Computed values

r2SCAN+D3(BJ) gives MgI2 [P63mc] a unit-cell volume (6 atoms) of 206.0 Å³.
rVV10 predicts that SnCl3 [#148] has a unit cell volume (hexagonal axes, 24 atoms) of 800.6 Å³.
r²SCAN predicts that RbTlSiSe3 [#1] has a cell volume V (12 atoms) of 385.2 Å³.
BEEF-vdW predicts that Y2Sc2Si2N [#139] has a volume of the unit cell of 276.0 Å³ and a number of atoms in the cell of 14.
SevenNet-l3i5 (machine-learned potential) gives RuZr5N5 [#12] a unit cell volume of 286.8 Å³ and a number of atoms in the cell of 22.
Stillinger-Weber (force field) gives Hg4TeS3 [P-43m] a cell volume V (8 atoms) of 216.4 Å³ and a volume per atom of 27.05 Å³.
r²SCAN predicts that PbCd2Te3 [#44] has a volume of the unit cell of 470.2 Å³ and a number of formula units Z of 2.
r²SCAN gives LiSiBO4 [#20] a conventional cell volume of 264.9 Å³ and a number of formula units Z of 4.
GGA-PBE predicts that Cs2AgNbSe4 [#70] has a volume of the unit cell of 2398 Å³ and a number of atoms in the cell of 64.
r²SCAN predicts that SrCa2MnN3 [#11] has a cell volume (Z = 2) of 238.0 Å³.
PBEsol+D3(BJ) predicts that rock-salt KF has a volume of the unit cell of 142.7 Å³, a number of atoms in the cell of 8 and a volume per atom of 17.84 Å³.
r2SCAN+rVV10 predicts that BaIrAl [#129] has a cell volume V of 149.0 Å³ and a number of atoms in the cell of 6.
GGA-PBE gives Lu2TaNbO8 [#3] a unit-cell volume of 146.8 Å³ and a number of formula units Z of 1.
r2SCAN+rVV10 gives HfTi3 [#194] a unit cell volume of 147.4 Å³ and a number of formula units Z of 2.
r²SCAN predicts that Sr3TaO6 [#14] has a unit cell volume (Z = 2) of 305.0 Å³.
DFT-LDA gives Rb2SbSeCl5 [#107] a unit-cell volume (18 atoms) of 468.7 Å³ and a volume per atom of 26.04 Å³.
PBE+D3 gives BN [F-43m] a conventional cell volume (8 atoms) of 47.28 Å³ and a volume per atom of 5.910 Å³.
GGA-PBEsol gives LaYAl2O6 [P4/mmm] a volume of the conventional unit cell (Z = 1) of 103.6 Å³.
PET-OMAD-S+D3(BJ) (machine-learned potential) predicts that Cu3TaSe3Te [R3m] has a conventional cell volume (hexagonal axes) of 507.4 Å³ and a number of atoms in the cell of 24.
GFN1-xTB (tight binding) predicts that GaB4N3P2 [#160] has a unit cell volume (hexagonal axes, 30 atoms) of 289.1 Å³.
vdW-DF-cx+U predicts that EuAgBi [#186] has a unit-cell volume (6 atoms) of 163.7 Å³.
GGA-PBE predicts that CsTlPtCl3Br3 [#160] has a cell volume (hexagonal axes, 27 atoms) of 904.4 Å³.
SevenNet-0 (machine-learned potential) gives ZnO a unit cell volume of 49.64 Å³ and a number of formula units Z of 2.
SG4 predicts that Cd3Hg5S7Se [#156] has a volume of the conventional unit cell (16 atoms) of 410.5 Å³.
HSE gives CsHF2 [#194] a conventional cell volume (Z = 2) of 190.9 Å³ and a volume per atom of 23.86 Å³.
r²SCAN predicts that FeRh4ZnPb2 [#123] has a unit-cell volume of 125.9 Å³ and a number of atoms in the cell of 8.
r2SCAN+rVV10 gives KCuHfS3 [#63] a unit cell volume of 499.9 Å³, a number of atoms in the cell of 24 and a volume per atom of 20.83 Å³.
r²SCAN predicts that YMgRh3Zn [#160] has a unit cell volume (hexagonal axes) of 300.2 Å³, a number of formula units Z of 3 and a volume per atom of 16.68 Å³.
r²SCAN gives sinoite (Si2N2O) a cell volume of 237.4 Å³ and a number of formula units Z of 4.
DFT-LDA predicts that Sn4Ge3 [#12] has a unit cell volume (Z = 2) of 337.0 Å³.
r2SCAN+rVV10 predicts that InSiS [#164] has a unit cell volume (6 atoms) of 145.9 Å³.
r²SCAN predicts that Zr2CoPt [Amm2] has a unit cell volume of 143.1 Å³, a number of atoms in the cell of 8 and a volume per atom of 17.89 Å³.